DFT (PBEsol) predicts that Ac₄GeTe₃ [Cmmm, orthorhombic] has a unit cell volume (Z = 2) of 570.4 Å³.
DFT (r2SCAN) gives LaRh₆As₄ [P6̄m2, hexagonal] a unit cell volume of 175.2 Å³ and a number of formula units Z of 1.
DFT (PBEsol) predicts that Nb₂CrMn [Fm3̄m, cubic] has a unit cell volume (Z = 4) of 225.3 Å³.
WC gives Ni2In-type Co₂Ge a unit cell volume of 66.64 Å³, a number of atoms in the cell of 6 and a volume per atom of 11.11 Å³.
DFT (r2SCAN) gives Fe3Al2Ge3 [P-1] a unit cell volume (Z = 2) of 212.3 Å³ and a volume per atom of 13.27 Å³.
DFT-LDA predicts that AgPtCu4 [F-43m] has a unit cell volume of 298.3 Å³ and a number of atoms in the cell of 24.
r2SCAN+U predicts that LiMnFeCl₆ [Pnn2, orthorhombic] has a unit cell volume of 382.0 Å³, a number of formula units Z of 2 and a volume per atom of 21.22 Å³.
DFT (PBEsol) predicts that LaAl₃O₆ [P3m1, trigonal] has a unit cell volume of 116.8 Å³ and a number of formula units Z of 1.
DFT (r2SCAN) predicts that AgAlSeS [I212121] has a unit cell volume of 364.2 Å³ and a number of atoms in the cell of 16.
EAM (force field) predicts that W₅Mo [P4/mmm, tetragonal] has a unit cell volume (6 atoms) of 95.21 Å³ and a volume per atom of 15.87 Å³.
HSEsol predicts that Sr₃Ca₂YAlSn₅O₁₈ [P2₁/m, monoclinic] has a unit cell volume of 718.8 Å³ and a number of atoms in the cell of 60.
r2SCAN+rVV10 gives CaB₁₂ [Fm3̄m, cubic] a unit cell volume of 422.2 Å³ and a number of formula units Z of 4.
DFT (r2SCAN) gives Li₄Sr₂MgGe₂N₆ [C2/m, monoclinic] a unit cell volume (30 atoms) of 369.3 Å³.
hybrid DFT (HSE06) gives CsBF₄ [P6₃mc, hexagonal] a unit cell volume of 242.6 Å³ and a number of formula units Z of 2.
DFT (r2SCAN) gives Ba₂RuO₄(O₂) [Pbcm, orthorhombic] a unit cell volume (Z = 4) of 707.8 Å³ and a volume per atom of 19.66 Å³.
DFT (r2SCAN) predicts that Th3Tc2Ge3 [Cmcm] has a unit cell volume of 700.5 Å³ and a number of atoms in the cell of 32.
SevenNet-0 (machine-learned potential) predicts that Zr₂TiN₃ [P2₁/m, monoclinic] has a unit cell volume of 137.6 Å³ and a number of atoms in the cell of 12.
PET-OMat-S (machine-learned potential) predicts that Cu₅Li₄ [I4/mmm, tetragonal] has a unit cell volume (Z = 2) of 227.5 Å³.
DFT (PBE) gives NiFe [Pm3̄m, cubic] a unit cell volume of 23.38 Å³, a number of formula units Z of 1 and a volume per atom of 11.69 Å³.
DFT (PBEsol) gives D022 VAl₃ [I4/mmm, tetragonal] a unit cell volume of 115.4 Å³, a number of formula units Z of 2 and a volume per atom of 14.42 Å³.
r2SCAN+rVV10 predicts that C₁₆H₁₂F₅NO₂ [P2₁, monoclinic] has a unit cell volume (72 atoms) of 695.5 Å³.
r2SCAN+U predicts that NaCeIn₂Cl₆ [C2/m, monoclinic] has a unit cell volume of 610.4 Å³ and a number of formula units Z of 2.
r2SCAN+rVV10 gives Ba(NO₂)I [Pnma, orthorhombic] a unit cell volume of 460.2 Å³, a number of atoms in the cell of 20 and a volume per atom of 23.01 Å³.
PET-OMat-S (machine-learned potential) predicts that Ti2CN [P4/mmm] has a unit cell volume (Z = 1) of 39.52 Å³.
MACE-MPA-0 (machine-learned potential) gives cubic CsSnCl₃ a unit cell volume (Z = 1) of 178.1 Å³.
r2SCAN+rVV10 gives CaNiN [P42/mmc] a unit cell volume of 86.64 Å³ and a number of atoms in the cell of 6.
r2SCAN+SOC gives HfTiIr₂ [Imma, orthorhombic] a unit cell volume of 258.0 Å³ and a number of atoms in the cell of 16.
BLYP predicts that 3C-SiC [F-43m] has a unit cell volume of 85.84 Å³ and a number of atoms in the cell of 8.
DFT-LDA gives InGaAlAs₃ [P3m1, trigonal] a unit cell volume (Z = 1) of 144.0 Å³.
DFT (PBEsol) gives Nb₅MoC₃N₃ [P3m1, trigonal] a unit cell volume (12 atoms) of 129.4 Å³.
PBE+D3(BJ) predicts that AlPO₄ [I4̄, tetragonal] has a unit cell volume (12 atoms) of 176.9 Å³.
r2SCAN+rVV10 predicts that Ta₄SiTe₄ [I4/mmm, tetragonal] has a unit cell volume (Z = 4) of 1148 Å³ and a volume per atom of 31.90 Å³.